Simulation summary

amorphous Ge26Ga8Te66 / r2SCAN+rVV10 (remark: a learned potential made the glass; its conductivities tend to be high) / minimum thermal conductivity at room temperature (Cahill-Pohl model): 0.26 W/m·K / Cahill-Pohl lower limit to the thermal conductivity at high T: 0.26 W/m·K / P-wave velocity VP: 2.34 km s⁻¹ / shear wave velocity: 1.28 km s⁻¹
tetragonal Tl4HgBr6 (space group P4/mnc, No. 128) / r2SCAN+rVV10 / electric field gradient Vzz at Tl: 4.67 ×10²¹ V/m²
tetragonal Cu3Sc3SiSe8 (space group P-4, No. 81), -3.6% (001) biaxial strain / r2SCAN / strain energy: 6.510 meV per atom / half-trace of the in-plane stress tensor (compression negative): -1.221 GPa
orthorhombic Ca2AgSbS4 (space group Imma, No. 74), Imma atomic arrangement with 46% mixed pairs / r2SCAN / crystal density: 4.062 g cm⁻³ / mean distance to the closest neighbouring atom: 2.789 Å / lattice parameter a: 7.896 Å / lattice parameter b: 8.066 Å / c: 11.25 Å
monoclinic KAgO2 (space group C2/c, No. 15) / HSEsol+SOC (remark: without LO-TO splitting) / highest phonon wavenumber at q = 0 (without LO–TO splitting): 635 cm⁻¹
stannite-type Cu2FeSnSe4 / r2SCAN / ab-plane hole mass: 0.70 m_0 / effective hole mass along the crystallographic c axis: 1.7 m_0
trigonal Nb3TeI7 (space group P3m1, No. 156), missing I atom, 3d position, fractional coordinates 0.5, 0.5, 0.22, host decomposition products as atomic reservoirs / r2SCAN+rVV10 with HSE06 band edges / E_form at the VBM (q = +1): 0.49 eV / E_form at the VBM (q = 0): 1.53 eV
monoclinic Sr6RhN (space group C2/m, No. 12) / r2SCAN+rVV10 / electric field gradient Vzz at Rh: 4.83 ×10²¹ V/m²
I-42d CuGaSe2(101) on I-42d AgGaS2(101) / r2SCAN+rVV10 / ideal work of separation: 1.31 J m⁻² / minimum film–substrate interatomic distance: 2.27 Å / interface dipole Δ: -0.20 eV
rhombohedral K3Bi3HfSe8 (space group R-3m, No. 166) / r2SCAN+rVV10 / energy above hull (E_hull): 9 meV per atom / cohesion energy: 3.62 eV atom⁻¹ / crystal density: 5.57 g cm⁻³ / energy of formation including the spin-orbit interaction: -0.980 eV atom⁻¹
orthorhombic NiSnIn (space group Imma, No. 74) / SevenNet-0 (machine-learned potential) / heat of formation: -0.1 eV atom⁻¹
trigonal ordered HfS0.4Se1.2Te0.4 (space group P3m1, No. 156), +2.4% (0001) biaxial strain / r2SCAN+D3(BJ) (remark: doubtful: the gap is so narrow that the bands may be crossed or inverted) / computed bandgap energy: 0.1 eV
orthorhombic YNiIr2B2 (space group Cmmm, No. 65) / r2SCAN / N_4d(EF) of Y in states/(eV·Y atom): 0.22 / N_3d(EF) of Ni in states/(eV·Ni atom): 0.22 / N_5d(EF) of Ir in states/(eV·Ir atom): 0.39 / N_2p(EF) of B in states/(eV·B atom): 0.15
Sc6IrP2 (space group P-62m) / r2SCAN / mean Bader effective charge QB of Sc: 1.37 e / mean Bader effective charge QB of Ir: -3.71 e / mean Bader effective charge QB of P: -2.26 e
YbReO3 (space group Pnma) / HSE06 / computed bandgap energy: 1.2 eV
RhPdZnAl (space group P4mm) / PBEsol / frequency of the lowest Γ-point optical mode (negative values denote imaginary frequencies): 126.1 cm⁻¹ / 300 K lattice-scattering resistivity in the basal plane: 6.677 μΩ cm / c-axis resistivity due to electron-phonon scattering at room temperature: 9.127 μΩ cm / electron-phonon interaction constant lambda: 0.187 / electron mean free path at room temperature: 24.06 nm
tetragonal Mn2PtCu (space group I-4m2, No. 119) / r2SCAN / density of states at the Fermi energy including spin-orbit interaction: 0.38 per eV per atom / atomization energy per atom with SOC: 4.32 eV atom⁻¹
wurtzite GaN (space group P6_3mc, No. 186), As replacing N complexed with F at an interstitial site / HSE06 (remark: the host may rearrange around As_N–F_i(+1); As_N–F_i can rearrange into a lower defect; the host may rearrange around As_N–F_i(+3)) / trap level Et − Ev (1+/3+): 0.77 eV / trap depth Ec − Et (1+/3+): 2.43 eV
NdB3O6(10-1)/Bi2O3(10-1) / r2SCAN+rVV10 / work of separation W_sep: 0.565 J m⁻² / shortest distance across the interface: 2.43 Å / interface dipole Δ: 0.484 eV
rhombohedral Bi4SeS2 (space group R-3m, No. 166) / Boltzmann equation in r2SCAN+rVV10 (remark: without scattering by electrons; metallic, and in good metals electrons carry most of the heat; the lattice part leaves out scattering by electrons, so may be too high) / κL anisotropy (max/min) at room temperature from the r²SCAN phonon BTE: 3.65 / κ_lat along the lowest-conductivity axis (T = 300 K, BTE, r²SCAN): 0.59 W/m·K / average lattice thermal conductivity at room temperature from the Boltzmann transport equation with r2SCAN: 1.62 W/m·K
monoclinic K3NaV2O7 (space group C2/m, No. 12) / r2SCAN / first-order pressure coefficient of the electronic gap: 14.7 meV/GPa / computed derivative of the band gap with respect to ln V: -0.55 eV / computed hydrostatic deformation potential of the lowest direct gap (dE/d ln V): -0.54 eV / bulk modulus of elasticity: 37.4 GPa
trigonal La2CF2(0001) (space group P-3m1, No. 164), terminated by F over La / r2SCAN / γ_surf: 0.3 J m⁻²
triclinic Fr2Bi2O5 (space group P1, No. 1) / r2SCAN / mh* (4° from b): 3.8 m_0 / hole mass 4° off the bc-plane normal: 13 m_0 / hole eff. mass (10° from ab-plane normal): 48 m_0
RbLiHfS3 (space group Cmcm), Al on Hf's site / r2SCAN with HSE06 band edges / zero-phonon line energy E_ZPL for capture of an electron by the defect with charge 0: 1.81 eV / Franck-Condon shift dFC for capture of an electron by a center of charge 0: 1.17 eV / average phonon energy ⟨ħω⟩ for electron trapping at a defect of charge 0: 31 meV / Huang–Rhys factor (lower bound) for electron capture in the 0 charge state: 37.8 / classical barrier for electron capture by multiphonon emission at a center of charge 0: 0.09 eV / vertical emission energy for radiative electron capture by the 0 state: 0.64 eV
trigonal ordered ZrSSe0.5Te0.5 (space group P3m1, No. 156) / LDA / heat of formation: -1.4 eV atom⁻¹
Ga4Se3Te3 (space group Cm), neutral Ga-on-Te antisite (site 2 of 3), 30-atom cell / PBEsol (remark: doubtful) / total spin moment ms of the cell: 0.244 μ_B / maximum local spin moment: 0.025 μ_B
ZnTe (space group P6422), Mo substituting for Zn, 1 in 12 / PBEsol+DMFT / max. long-lived d moment (PM state): 2.016 μ_B / largest equal-time local magnetic moment of any d shell: 2.408 μ_B
HfTiZn (space group P4/nmm) / MACE-MPA-0 (machine-learned potential) / heat of formation: -0.2 eV atom⁻¹
amorphous indium-gallium-zinc-oxygen (14.3 at.% In, 14.3 at.% Ga, 14.3 at.% Zn and 57.1 at.% O), Ir_{Ga} / HSE06 (remark: this method failed its lab check; a learned potential made the glass; often metastable) / standard deviation of the (0/-1) charge transition level above the VBM across sites: 0.61 eV / standard deviation of the (-1/-2) charge transition level above the VBM across sites: 0.50 eV / standard deviation of the (0/-2) charge transition level above the VBM across sites: 0.46 eV
tetragonal Cs2Sc2Sb2S (space group I4/mmm, No. 139) / r2SCAN+rVV10 (remark: metallic, and in good metals electrons carry most of the heat) / ratio of bulk to shear moduli (K/G): 1.77 / speed of sound (longitudinal): 3.41 km s⁻¹ / speed of sound (transverse waves): 1.94 km s⁻¹ / mean sound velocity vm: 2.16 km s⁻¹ / Debye temperature (ΘD): 199 K / κ_min: 0.39 W/m·K
triclinic Rb4PbO4 (space group P-1, No. 2), calculated at 300 K / r2SCAN / median mean free path of heat-carrying phonons: 12 nm / median vg of heat-carrying phonons: 1.5 km s⁻¹ / median relaxation time of heat-carrying phonons: 7.5 ps
La3ScS (space group Pm-3m) / r2SCAN / frequency of the lowest Γ-point optical mode (negative values denote imaginary frequencies): 58.82 cm⁻¹